Calculated properties

When Li6Zr2O7 (space group C2/c) is calculated with DFT (r2SCAN), the slope of Eg versus pressure is 0.2 meV/GPa, the calculated dE_g/d ln V is -0.02 eV, the calculated hydrostatic deformation potential of the lowest direct gap (dE/d ln V) is 0.16 eV and the bulk modulus is 117 GPa. When Fe3C-type Pd3Si is calculated with DFT (r2SCAN), the Pd 4d orbital occupancy per atom is 9.3, the occupied Pd 4d band centre relative to EF is -3.26 eV, the Si 3p orbital occupancy per atom is 2.6 and the occupied Si 3p band centre relative to EF is -4.71 eV. When AgRhF6 (space group P21/c, no. 14) is calculated with r2SCAN shifted to the HSE06 gap, the refractive index along the b axis at 589 nm is 1.09, the index of refraction along a at a wavelength of 589 nm is 1.18 and the refractive index along c* at a wavelength of 589 nm is 2.14. When ilmenite MgTiO3 is calculated with hybrid DFT (HSE06), the effective isotropic shear modulus μ is 95.6 GPa, the polycrystalline elastic modulus E is 244 GPa, the ν_iso is 0.275, the C11 is 353 GPa, the C12 is 149 GPa and the C13 is 89.9 GPa. We ran PET-OMAD-S (machine-learned potential) on Cs2NbI6 (space group Fm-3m, no. 225) (biaxial ε∥ = -1.2%, (110) plane) and found that its volume per atom is 40 Å^3/atom. When AlN(10-10) [P63mc] with an InPS4(100) [I-4] overlayer is calculated with r2SCAN+rVV10, the interface separation energy is 0.752 J m-2, the shortest nearest-neighbour distance across the interface is 1.74 Å and the interface dipole is 1.12 eV. When ordered LiMgRhIn0.5Ga0.5 (space group P-4m2, no. 115) is calculated with DFT (r2SCAN), the imaginary part of the dielectric constant due to interband transitions at 0.5 eV is 48, the imaginary part of the dielectric constant due to interband transitions at 0.75 eV is 25, the imaginary part of the dielectric constant due to interband transitions at 1 eV is 21, the imaginary part of the dielectric constant due to interband transitions at 1.25 eV is 14, the imaginary part of the dielectric constant due to interband transitions at 1.5 eV is 7.8 and the imaginary part of the dielectric constant due to interband transitions at 2 eV is 9.8. When RhSbTe (space group Pca21, no. 29) is calculated with DFT (r2SCAN), the mh* (∥ b) is 0.29 m₀, the m*h,a is 0.32 m₀ and the hole effective mass along the c axis is 0.36 m₀.